DFT results

HfSnO3 (space group P21/m) was studied in TPSS, where its computed Eg equals 1.8 eV.